Computed values

triclinic FeP4O11 [P-1] was studied in r2SCAN+U shifted to the HSE06 gap, where its onset of direct absorption at 1 per μm equals 5.91 eV, its calculated onset above band gap equals 1.96 eV, its onset of direct absorption at 10 per μm equals 7.57 eV, its direct absorption at 589 nm equals 0.00 per μm and its efficiency of an ideal solar cell 0.5 μm thick by direct absorption equals 0.0 %.
monoclinic cesium lutetium fluoride Cs2LuF5 [C2/m] was studied in r2SCAN shifted to the HSE06 gap, where its onset of direct absorption at 1 per μm equals 8.84 eV, its calculated onset above band gap equals 0.19 eV, its onset of direct absorption at 10 per μm equals 10.25 eV, its direct absorption at 589 nm equals 0.00 per μm and its efficiency of an ideal solar cell 0.5 μm thick by direct absorption equals 0.0 %.
orthorhombic K3Ni(CO3)(PO4) [Pmmn] was studied in r2SCAN+U shifted to the HSE06 gap, where its onset of direct absorption at 1 per μm equals 5.66 eV, its calculated onset above band gap equals 0.05 eV, its onset of direct absorption at 10 per μm equals 5.86 eV, its direct absorption at 589 nm equals 0.00 per μm and its efficiency of an ideal solar cell 0.5 μm thick by direct absorption equals 0.0 %.
Within r2SCAN shifted to the HSE06 gap, trigonal BaGeTeO6 [P-31c] is found to have an onset of direct absorption at 1 per μm of 5.62 eV, a calculated onset above band gap of 0.57 eV, an onset of direct absorption at 10 per μm of 5.89 eV, a direct absorption at 589 nm of 0.00 per μm and an efficiency of an ideal solar cell 0.5 μm thick by direct absorption of 0.0 %.
monoclinic sodium lithium thallium iodide NaLiTl2I4 [P2/m] was studied in r2SCAN+rVV10 shifted to the HSE06 gap, where its onset of direct absorption at 1 per μm equals 3.76 eV, its calculated onset above band gap equals 0.97 eV, its onset of direct absorption at 10 per μm equals 4.05 eV, its direct absorption at 589 nm equals 0.00 per μm and its efficiency of an ideal solar cell 0.5 μm thick by direct absorption equals 0.7 %.
Within r2SCAN shifted to the HSE06 gap, Sr2Ga2SiO7 [P21] is found to have an onset of direct absorption at 1 per μm of 5.51 eV, a calculated onset above band gap of 0.23 eV, an onset of direct absorption at 10 per μm of 6.33 eV, a direct absorption at 589 nm of 0.00 per μm and an efficiency of an ideal solar cell 0.5 μm thick by direct absorption of 0.0 %.
orthorhombic aluminum titanium bromide Al2TiBr8 [Pnnm] was studied in r2SCAN+U+rVV10 shifted to the HSE06 gap, where its onset of direct absorption at 1 per μm equals 4.25 eV, its calculated onset above band gap equals 1.20 eV, its onset of direct absorption at 10 per μm equals 5.61 eV, its direct absorption at 589 nm equals 0.00 per μm and its efficiency of an ideal solar cell 0.5 μm thick by direct absorption equals 0.1 %.
Within r2SCAN shifted to the HSE06 gap, tetragonal Sr3O(CO4) [I4/mcm] is found to have an onset of direct absorption at 1 per μm of 6.87 eV, a calculated onset above band gap of 0.29 eV, an onset of direct absorption at 10 per μm of 7.19 eV, a direct absorption at 589 nm of 0.00 per μm and an efficiency of an ideal solar cell 0.5 μm thick by direct absorption of 0.0 %.
Within r2SCAN+rVV10 shifted to the HSE06 gap, C28H46Mn [P-1] is found to have an onset of direct absorption at 1 per μm of 5.22 eV, a calculated onset above band gap of 1.92 eV, an onset of direct absorption at 10 per μm of 5.29 eV, a direct absorption at 589 nm of 0.00 per μm and an efficiency of an ideal solar cell 0.5 μm thick by direct absorption of 0.0 %.
Within r2SCAN+rVV10 shifted to the HSE06 gap, rhombohedral rubidium lithium indium chloride RbLi2InCl6 [R-3] is found to have an onset of direct absorption at 1 per μm of 5.48 eV, a calculated onset above band gap of 0.06 eV, an onset of direct absorption at 10 per μm of 5.71 eV, a direct absorption at 589 nm of 0.00 per μm and an efficiency of an ideal solar cell 0.5 μm thick by direct absorption of 0.0 %.
Within r2SCAN+U shifted to the HSE06 gap, tetragonal VSe2O6 [P4cc] is found to have an onset of direct absorption at 1 per μm of 4.37 eV, a calculated onset above band gap of 1.00 eV, an onset of direct absorption at 10 per μm of 5.17 eV, a direct absorption at 589 nm of 0.00 per μm and an efficiency of an ideal solar cell 0.5 μm thick by direct absorption of 0.5 %.
Within r2SCAN+rVV10 shifted to the HSE06 gap, monoclinic C9H13Cl2NO2 [P2_1] is found to have an onset of direct absorption at 1 per μm of 4.74 eV, a calculated onset above band gap of 0.04 eV, an onset of direct absorption at 10 per μm of 5.54 eV, a direct absorption at 589 nm of 0.00 per μm and an efficiency of an ideal solar cell 0.5 μm thick by direct absorption of 0.0 %.